Ba2 In1 O6 Re1 [Fm-3m] by DFT-r2SCAN -> density 7.96 g/cc, cohesive energy Ec 5.49 eV per atom
Ca2 F5 H2 Y1 [P3m1] by DFT-r2SCAN -> density 3.69 g/cc, energy above the lowest-energy combination of other phases 74 meV/atom, cohesive energy Ec 5.00 eV per atom
As2 Rh2 Y3 [R-3m] by DFT-PBE -> density 6.39 g/cc, energy above the lowest-energy combination of other phases 155 meV/atom, cohesive energy Ec 5.34 eV per atom, D(EF) 0.69 per eV per atom
beta-CsCoO2 by r2SCAN+U -> density 4.80 g/cc
As1 Ta2 [Pnma] by DFT-r2SCAN -> density 14.36 g/cc, energy above the lowest-energy combination of other phases 113 meV/atom, cohesive energy Ec 6.63 eV per atom, D(EF) 0.47 per eV per atom
Tl2CrO4 [Fddd] by DFT-PBE -> density 6.18 g/cc, energy above the lowest-energy combination of other phases -110 meV/atom, cohesive energy Ec 4.43 eV per atom; vs experiment: Tl2CrO4 (Pnma): density 6.91 g/cm³
Cd2OF2 [I-42d] by r2SCAN+D4 -> density 6.27 g/cc
I1 Nb1 O2 [Pnma] by r2SCAN+D4 -> density 5.34 g/cc, energy above the lowest-energy combination of other phases -18 meV/atom
Cu1 La1 Si3 [I4mm] by r2SCAN+rVV10 -> density 5.41 g/cc, energy above the lowest-energy combination of other phases 102 meV/atom, cohesive energy Ec 5.00 eV per atom, D(EF) 0.39 per eV per atom
K1 Mn1 O2 [C2/m] by r2SCAN+U+rVV10 -> density 4.09 g/cc, energy above the lowest-energy combination of other phases -79 meV/atom
K2 Na2 S4 Ti1 [P-4] by DFT-r2SCAN -> density 2.08 g/cc, energy above the lowest-energy combination of other phases 47 meV/atom, cohesive energy Ec 3.73 eV per atom
Cu1 Pd2 Zn1 [P4/mmm], non-spin-polarized by DFT-r2SCAN -> density 10.50 g/cc, cohesive energy Ec 3.80 eV per atom, D(EF) 0.177 per eV per atom